HSE06+SOC gives the junction between Si0.75Ge0.125Sn0.125 and Ge1−xSnx (x = 0.03125), strained to Ge (001) an electron barrier from the first layer into the second of 0.350 eV, a hole barrier from the first layer into the second of -0.420 eV, a calculated first layer's gap of 0.684 eV and a calculated second layer's gap of 0.614 eV.

r2SCAN predicts that orthorhombic TmScS3 (Pnma, no. 62) has a formation energy of -2.28 eV/atom.

r²SCAN-L predicts that rhombohedral GaAlB2N4 (R3m, no. 160) has a volume of 8.4 Å³/atom.

rVV10 predicts that a sheet of Hf2PtSe4Te2 (Cm) (1 layer) has a cleavage energy of 0.41 J/m2.

r2SCAN predicts that monoclinic Ti2GeSi (P21/m, no. 11) has a highest mode slope of 4.9 cm-1/GPa, a highest mode Gruneisen parameter of 1.56, a least Gruneisen parameter of modes from 50 cm-1 of 1.2 and a bulk modulus of 144 GPa.

r2SCAN gives monoclinic PbZr3O7 (P21/m, no. 11) an electron mass (along b) of 0.89 m_e, an electron mass (at 17° from a) of 1.3 m_e and an electron mass (at 17° from the normal to the ab plane) of 2.7 m_e.

PBEsol gives orthorhombic Al8P5As3 (Amm2, no. 38) a lowest optical phonon at the zone centre (negative if imaginary) of 76.84 cm⁻¹, a mean electronic relative permittivity of 8.742 and a long-wavelength refractive index (mean over directions) of 2.957.

r2SCAN predicts that Y3Ir2 (P-3m1) has an interband ε2 (0.5 eV) of 47, an interband ε2 (0.75 eV) of 27, an interband ε2 (1 eV) of 18, an interband ε2 (1.25 eV) of 10, an interband ε2 (1.5 eV) of 9.5 and an interband ε2 (2 eV) of 20.

r2SCAN gives tetragonal LaZn2Al2 (I4/mmm, no. 139) a resistivity rise at 300 K of 0.37 % per K, a resistivity at 77 K of 2.1 μΩ cm, a resistivity of 8nm wire along best of three axes at 300 K of 33 μΩ cm, a current weighted mean free path at 300 K of 13 nm, a Drude lifetime at 300 K of 15 fs and an electronic thermal conductivity by Wiedemann Franz at 300 K of 53 W/(m K).

r2SCAN gives the (10-10) face of hexagonal SrIrZn2 (P63/mmc, no. 194) (3.7 Å thick film) a mean distance to the nearest neighbour of 2.649 Å, a distance between the film's outermost nuclei of 2.625 Å and a shortest distance between two atoms of 2.528 Å.

r²SCAN+rVV10 predicts that monoclinic C4H4O2N2 (P21/c, no. 14) has a quadrupole coupling size (N) of 1.70 MHz and a highest NQR line (N) of 1.37 MHz.

SevenNet-l3i5 (machine-learned potential) gives SrAgPdSi2 (I-4m2) a lowest optical phonon at the zone centre (negative if imaginary) of 85.56 cm⁻¹.